First-principles data

compound & space group & theory & states at the Fermi level [per eV per atom] \\
\hline
Ta6Nb & R-3 & r²SCAN & 1.24 \\